First-principles data

formula  symmetry  functional  remark  net magnetic moment [μB per formula unit]
monoclinic TiAlMgGdO6  Pc  r2SCAN+U  the magnetic order is undecided  7.0